[MACE-MPA-0 (machine-learned potential)] AgNi₄Co₂Fe [Pmm2, #25]: cell volume V (8 atoms) = 95.71 Å³, volume per atom = 11.96 Å³